Calculated properties

| Compound | Space group | System | Method | Paramagnet's gap by DMFT [eV] | Mass enhancement by DMFT | Electronic heat capacity coefficient γ by DMFT, per formula unit [mJ/(mol K²)] | Paramagnet's largest lasting local moment along one axis by DMFT [μB] | Largest instantaneous local moment along one axis by DMFT [μB] |
|---|---|---|---|---|---|---|---|---|
| Pd9Co3Ti4 | P-3m1, trigonal | double counting: fixed, bands: pbesol, kelvin: 600 | PBEsol+DMFT at 600 K with a fixed double counting, paramagnetic | 0.0 | 1.88 | 72.3 | 0.70 | 1.62 |